Simulation summary

crystal  space group  theory  result
BaMg$_2$RhH$_8$  P$\bar{3}$m1, no. 164  r2SCAN  theoretical density 3.73 g/cm^3; E$_{compound}$ − E$_{competing}$ phases 22 meV/atom; cohesive energy 2.90 eV per atom; electronic DOS g(E$_F$) 0.13 per eV per atom
LaRh$_5$SnP$_2$  P4/mmm, no. 123  r2SCAN  theoretical density 8.38 g/cm^3
Zr$_5$Mo$_2$Ge$_2$C$_6$  P6$_3$/mmc, no. 194  r2SCAN  theoretical density 7.01 g/cm^3; E$_{compound}$ − E$_{competing}$ phases 49 meV/atom; cohesive energy 6.87 eV per atom; electronic DOS g(E$_F$) 0.36 per eV per atom
Sr$_3$Ge$_4$P$_6$  P2$_1$/m, no. 11  r2SCAN  theoretical density 3.96 g/cm^3; E$_{compound}$ − E$_{competing}$ phases 37 meV/atom; cohesive energy 3.82 eV per atom